Task: estimate the MACE-MPA-0 (machine-learned potential) result for tetragonal In2AlSb3 (space group I4/mmm).
Answer: volume of the unit cell (12 atoms) 325.4 Å³

Task: estimate the PET-OMat-S (machine-learned potential) result for δ-rubidium triiodoplumbate.
Answer: volume of the unit cell (20 atoms) 923.0 Å³

Q: What does PET-MAD-S 1.6 (machine-learned potential) give for hcp yttrium?
A: The volume of the unit cell (2 atoms) is 67.17 Å³ and the volume per atom is 33.58 Å³.

Q: What does DFT (PBEsol) give for tetragonal HfTiMo2W2O18 (space group I4mm)?
A: The volume of the unit cell is 689.5 Å³ and the number of formula units Z is 2.

Task: estimate the DFT (PBEsol) result for hexagonal Cs3Bi2 (space group P63mc).
Answer: volume of the unit cell 964.6 Å³ and number of atoms in the cell 20

Task: estimate the DFT (PBEsol) result for rhombohedral scandium sesquioxide (space group R-3m).
Answer: volume of the unit cell (hexagonal axes) 320.7 Å³ and number of atoms in the cell 15

Task: estimate the DFT (PBEsol) result for hexagonal Mn3Sn.
Answer: volume of the unit cell 105.9 Å³, number of formula units Z 2 and volume per atom 13.24 Å³

Task: estimate the PBE+D3(BJ) result for trigonal ordered Zr0.5Ti0.5S2 (space group P-3m1).
Answer: volume of the unit cell (6 atoms) 119.6 Å³ and volume per atom 19.93 Å³